When trigonal Cs₂Ge₄O₇ (P-3m1, no. 164) is calculated with DFT (r2SCAN), the number of electrons in occupied 2p states per O atom is 5.1 and the band center ε_2p − E_VBM of occupied O states is -3.37 eV.
When monoclinic barium nickel oxide (Ba₂Ni₃O₈) (C2/m, no. 12) is calculated with r2SCAN+U, the vibrational Helmholtz free energy at 50 K is 69 meV per atom, the vibrational Helmholtz free energy at 100 K is 67 meV per atom, the vibrational Helmholtz free energy at 200 K is 59 meV per atom, the vibrational Helmholtz free energy at 298 K is 43 meV per atom, the vibrational Helmholtz free energy at 600 K is -41 meV per atom and the vibrational Helmholtz free energy at 1000 K is -207 meV per atom.